Computed values

r²SCAN gives AlMn2Y in Pmc21, orthorhombic a total magnetic moment per atom of 0.0 Bohr magnetons per atom.
r²SCAN gives Ti6ON2 in P-31m, trigonal a compression modulus of 193 GPa.
r²SCAN+rVV10 predicts that La2NI3 in C2/m, monoclinic has a phonon contribution to the Helmholtz free energy (T = 50 K) of 25 meV/atom, a phonon contribution to the Helmholtz free energy (T = 100 K) of 18 meV/atom, a phonon contribution to the Helmholtz free energy (T = 200 K) of -8 meV/atom, a phonon contribution to the Helmholtz free energy (T = 298 K) of -46 meV/atom, a phonon contribution to the Helmholtz free energy (T = 600 K) of -205 meV/atom and a phonon contribution to the Helmholtz free energy (T = 1000 K) of -475 meV/atom.
GGA-PBEsol predicts that PtNi2Si in I-4m2 has an average volume per atom of 12 Å^3/atom.